DFT results

NbMoSi (#189) | r²SCAN | resistivity times mean free path along worst axis 43.1 ×10⁻¹⁶ Ω m²
CaMg₄Pd₂ (#136) | r²SCAN | field gradient Vzz (Ca) -1.35 ×10²¹ V/m² | field gradient's asymmetry (Ca) 0.77 | quadrupole coupling size (Ca) 1.33 MHz | highest NQR line (Ca) 0.268 MHz | field gradient Vzz (Mg) 1.34 ×10²¹ V/m² | field gradient's asymmetry (Mg) 0.43
LaY₃Pd₄ (#6) | r²SCAN | energy of formation -0.89 eV per atom
Lu2ScInO (P4/mmm), on the lattice of Y2ScInO | MACE-MPA-0 (machine-learned potential) | lowest optical phonon at the zone centre (negative if imaginary) 74.50 cm⁻¹